First-principles data

Within r2SCAN+rVV10, the (110) surface of tetragonal AgHg₂AlTe₄ (I4̄2m, tetragonal) (outermost layer a half layer of Hg, subsurface Te, from the bulk band edges) is found to have a surface EA of 4.7 eV. The (010) surface of triclinic CsSnSe₃ (P1̄, triclinic) (outermost layer Cs, subsurface Se, from the bulk band edges) was studied in r2SCAN+rVV10, where its surface EA equals 3.4 eV. The (0001) surface of hexagonal cadmium oxide (CdO) (P6₃/mmc, hexagonal) (9.5 Å thin film) was studied in r2SCAN, where its surface EA equals 4.7 eV. Within HSE06, the (100) surface of triclinic C₁₀H₈CoN₆O₄S₂ (P1̄, triclinic) (outermost layer H, subsurface CO (out of CH₂O) and H, from the bulk band edges) is found to have a surface EA of 3.3 eV. Within HISS, a two-dimensional structure of rhombohedral NbPo₂H (R3m, rhombohedral) (1-layer-thick film) is found to have a surface EA of 3.1 eV. Within HSE06, the (010) surface of Sr3SiO (Pnma) (ending in half a plane of Sr over O, from the bulk band edges) is found to have a surface EA of 1.1 eV. Within r2SCAN, the (100) surface of BiCuPdS3 (P212121) (ending in Bi over Cu, half a plane of S, Bi, 2 Pd, Cu and 6 S, from the bulk band edges) is found to have a surface EA of 3.0 eV. The (011) surface of CsB5O8 (P21/c) (ending in B over O, from the bulk band edges) was studied in r2SCAN, where its surface EA equals 1.1 eV. V(Hf)⁰ (next to 4 Se and 2 Te) in a sheet of HfSeTe (27 atoms per supercell) was studied in r2SCAN (remark: doubtful), where its EA equals 4.6 eV. Within HSE06, the (112̄0) surface of rhombohedral ZnGaPS (R3m, rhombohedral) (outermost layer ZnGaPS, subsurface ZnGaPS, from the bulk band edges) is found to have a surface EA of 3.3 eV. Within r2SCAN, the (001) surface of monoclinic Cu₂ZnSiSe₂S₂ (C2, monoclinic) (outermost layer a half layer of Zn, subsurface Se, from the bulk band edges) is found to have a surface EA of 3.9 eV. Within r2SCAN, the (001) surface of Sr2RhSbO6 (P21/c) (ending in Sr2O2 over 2 O, from the bulk band edges) is found to have a surface EA of 1.9 eV. Within GAM, the (100) surface of Ag3PTe4 (Pmn21) (8.7 Å film) is found to have a surface EA of 3.4 eV. The (110) surface of orthorhombic Ge₄Se₃S (Pmn2₁, orthorhombic) (outermost layer Se, subsurface Ge, from the bulk band edges) was studied in r2SCAN, where its surface EA equals 3.8 eV.